First-principles data

C16H10BrF3N2O [P-1]
functional: r2SCAN+rVV10
conduction-band density-of-states effective mass: 10 m₀
effective DOS N_c (T = 300 K): 8.4e+20 cm^-3
E_CB2 − E_CB1: 0.03 eV
effective mass of a hole (m*_h): 22 m₀
m*_DOS,h: 14 m₀
VB effective density of states at 300 K: 1.3e+21 cm^-3

PbEr2S4 [Pnma]
functional: r2SCAN
conduction-band density-of-states effective mass: 4.3 m₀
effective DOS N_c (T = 300 K): 2.2e+20 cm^-3
E_CB2 − E_CB1: 0.00 eV
effective mass of a hole (m*_h): 1.8 m₀
m*_DOS,h: 3.0 m₀
VB effective density of states at 300 K: 1.3e+20 cm^-3

Ag6Cl5F [C2/m]
functional: r2SCAN
conduction-band density-of-states effective mass: 0.30 m₀
effective DOS N_c (T = 300 K): 4.2e+18 cm^-3
E_CB2 − E_CB1: 3.41 eV
effective mass of a hole (m*_h): 1.3 m₀
m*_DOS,h: 4.4 m₀
VB effective density of states at 300 K: 2.3e+20 cm^-3

BaGd2PdO5 [P4/mbm]
functional: r2SCAN
conduction-band density-of-states effective mass: 5.7 m₀
effective DOS N_c (T = 300 K): 3.4e+20 cm^-3
gap to the next-higher conduction band in the same spin channel: 0.02 eV
effective mass of a hole (m*_h): 3.2 m₀
m*_DOS,h: 5.7 m₀
VB effective density of states at 300 K: 3.4e+20 cm^-3